| crystal | symmetry | system | functional | remark | result |
|---|---|---|---|---|---|
| Al3TiN4 | #221 | neutral aluminum vacancy (VAl), Al-rich limit | r2SCAN meta-GGA | - | unrelaxed formation energy E_f 1.89 eV |
| Ir2MnGa | Fm-3m | neutral Mn vacancy, Mn-rich | r2SCAN meta-GGA | - | unrelaxed formation energy E_f 2.12 eV; total magnetic moment change ΔM 4.3 μB |
| BaLa2Te4 | Pnma | neutral Te vacancy, site 4c at 0.49 0.25 0.22, Te-rich | r²SCAN+rVV10 | - | unrelaxed formation energy E_f 3.86 eV |
| SrAcAl3O7 | #35 | neutral actinium vacancy (VAc), Ac-rich limit | r2SCAN meta-GGA | - | unrelaxed formation energy E_f 16.30 eV; total magnetic moment change ΔM 3 μB |
| chalcopyrite In0.5Al0.5As | - | neutral arsenic vacancy (VAs), As-rich limit | r²SCAN+rVV10 | - | unrelaxed formation energy E_f 4.23 eV; total magnetic moment change ΔM 1 μB |
| Ti2Cu | #139 | neutral titanium vacancy (VTi), Ti-rich limit | r2SCAN meta-GGA | ends as Cu on Ti's site beside a vacancy of Cu | unrelaxed formation energy E_f 3.18 eV; total magnetic moment change ΔM 0.0 μB |
| Ni4Ge3Si | P21/m | neutral Ge vacancy, site 2e at 0.31 0.25 0.96, Ge-rich | r2SCAN meta-GGA | - | unrelaxed formation energy E_f 1.80 eV; total magnetic moment change ΔM 0.0 μB |
| CuAlCr4Te8 | #216 | neutral copper vacancy (VCu), Cu-rich limit | r²SCAN+rVV10 | - | unrelaxed formation energy E_f 0.25 eV |
| Ba2MgP2 | Cmc21 | neutral Mg vacancy, Mg-rich | r²SCAN+rVV10 | - | unrelaxed formation energy E_f 4.02 eV |
| Zr5Ge3 | #193 | neutral germanium vacancy (VGe), Ge-rich limit | r2SCAN meta-GGA | - | unrelaxed formation energy E_f 4.37 eV |
| rutile SnO2 | - | neutral oxygen vacancy (VO), O-rich limit | r2SCAN meta-GGA | - | unrelaxed formation energy E_f 4.61 eV; total magnetic moment change ΔM 0.0 μB |
| ZnAl2Te4 | I-4 | neutral Zn vacancy, Zn-rich | r²SCAN+rVV10 | - | unrelaxed formation energy E_f 2.76 eV; total magnetic moment change ΔM 1.8 μB |
| cubic perovskite SrNbO3 | Pm-3m | neutral Sr vacancy, Sr-rich | r2SCAN meta-GGA | - | unrelaxed formation energy E_f 2.74 eV; total magnetic moment change ΔM 0.0 μB |
| Zr3O | #155 | neutral oxygen vacancy (VO), 6c site (0, 0, 0.21), under O-rich conditions | r2SCAN meta-GGA | - | unrelaxed formation energy E_f 6.15 eV; total magnetic moment change ΔM 0.0 μB |
| Ti4C3O | Cmmm | neutral Ti vacancy, site 4g at 0.26 0 0, Ti-rich | r2SCAN meta-GGA | - | unrelaxed formation energy E_f 5.64 eV; total magnetic moment change ΔM 0.0 μB |
| Sc6WO12 | R-3 | neutral Sc vacancy, Sc-rich | r2SCAN meta-GGA | - | unrelaxed formation energy E_f 15.49 eV; total magnetic moment change ΔM 1 μB |